W2MoO9 (Cmmm) was studied in SevenNet-0 (machine-learned potential), where its unit cell volume (Z = 2) equals 344.7 Å³ and its volume per atom equals 14.36 Å³.